Calculated properties

When zincblende zinc(II) sulfide (-2.4% uniaxial strain parallel to [111]) is calculated with HSE06, the theoretical lowest direct bandgap is 3.403 eV. In the lab, unstrained ZnS (β, zincblende, F-43m) shows a band gap of 3.84 eV.
We ran GW (G0W0 from PBEsol) on InAlPAs (P3m1) (+1.5% (0001) biaxial strain) and found that its theoretical lowest direct bandgap is 1.751 eV.
We ran HSE06@PBE on Al₄P₃As (P4̄m2) and found that its theoretical lowest direct bandgap is 2.196 eV.
We ran HSE06@PBE on B₂NP (P4̄m2) and found that its theoretical lowest direct bandgap is 1.371 eV.
We ran WC on rock-salt MgSe (Fm-3m) and found that its theoretical lowest direct bandgap is 2.521 eV. When MgSe (zinc blende, F-43m) is measured, the band gap is 4.05 eV (300 K).
When NaNCO (R3m) (-1.2% (0001) biaxial strain) is calculated with PBEsol, the theoretical lowest direct bandgap is 4.582 eV.
We ran PBEsol on Ga2AlAs3 (I-4m2) and found that its theoretical lowest direct bandgap is 0.810 eV.
When B1 lead(II) selenide (+3% uniaxial strain parallel to [001]) is calculated with HSE06@PBE, the theoretical lowest direct bandgap is 0.602 eV. As measured, unstrained PbSe (rocksalt, Fm-3m) has a smallest direct gap of 0.29 eV (300 K, direct).